{"formula": "C₃Cr₄Si₃Zr₂", "sg": "C2/c", "xc": "r²SCAN", "volume of the unit cell (48 atoms) [Å³]": 570.7}
{"formula": "Mn₂Na₄O₁₀Si₃", "sg": "C2/c", "xc": "r2SCAN+U", "volume of the unit cell (76 atoms) [Å³]": 962.9, "volume per atom [Å³]": 12.67}
{"formula": "BiO₃Ru", "sg": "R3c", "xc": "PBE", "volume of the unit cell (hexagonal axes, 30 atoms) [Å³]": 370.6, "volume per atom [Å³]": 12.35}
{"formula": "Al₃Ni₅", "sg": "Cmmm", "xc": "r²SCAN", "volume of the unit cell (16 atoms) [Å³]": 181.4}
{"formula": "CsK2CrCl8", "sg": "P2/m", "xc": "r2SCAN+U+rVV10", "volume of the unit cell (12 atoms) [Å³]": 313.1}
{"formula": "Br₅ClGa₂", "sg": "Pm", "xc": "HSE06+D3", "volume of the unit cell [Å³]": 298.0, "number of formula units Z": 1, "volume per atom [Å³]": 37.25}
{"formula": "AgAlCuPt", "sg": "Pmmm", "xc": "MACE-MPA-0 (machine-learned potential)", "volume of the unit cell [Å³]": 58.50, "number of formula units Z": 1}
{"formula": "IrRhV₂", "sg": "Cmmm", "xc": "r²SCAN", "volume of the unit cell (16 atoms) [Å³]": 215.7}
{"formula": "Bi₂CuNi", "sg": "P-3m1", "xc": "PBEsol", "volume of the unit cell (4 atoms) [Å³]": 79.34}
{"formula": "HfNb₃", "sg": "Fm-3m", "xc": "vdW-DF-cx", "volume of the unit cell [Å³]": 295.1, "number of formula units Z": 4}
{"formula": "YMn3CoB", "sg": "P6/mmm", "xc": "r²SCAN", "volume of the unit cell (Z = 2) [Å³]": 170.0, "volume per atom [Å³]": 14.17}
{"formula": "Ag₂BGaO₄", "sg": "I-4", "xc": "HSE06", "volume of the unit cell (Z = 2) [Å³]": 180.8}
{"formula": "Sc2Ti2O7", "sg": "Fd-3m", "xc": "HSE06", "volume of the unit cell [Å³]": 937.8, "number of atoms in the cell": 88}
{"formula": "YNbO4", "sg": "P21", "xc": "MACE-MPA-0 (machine-learned potential)", "volume of the unit cell [Å³]": 150.4, "number of formula units Z": 2}
{"formula": "C₃Ti₂WZr₃", "sg": "P3m1", "xc": "PBEsol", "volume of the unit cell (9 atoms) [Å³]": 132.3}
{"formula": "Cd₂Mg₃Se₆Zn", "sg": "P-4m2", "xc": "BEEF-vdW", "volume of the unit cell (12 atoms) [Å³]": 332.4, "volume per atom [Å³]": 27.70}